Computed values

r²SCAN predicts that orthorhombic ZnSb (Pbca) (at 300 K) has a lattice thermal conductivity within one 100 nm grain (a) of 1.3 W/(m K), a lattice thermal conductivity within one 100 nm grain (b) of 1.3 W/(m K) and a lattice thermal conductivity within one 100 nm grain (c) of 1.4 W/(m K). r²SCAN gives monoclinic scandium iron silicide Sc$_{3}$FeSi$_{3}$ (C2/m, #12) a states at the Fermi level per eV per atom of its element (Sc 3d) of 0.60, a states at the Fermi level per eV per atom of its element (Fe 3d) of 0.74 and a states at the Fermi level per eV per atom of its element (Si 3p) of 0.14.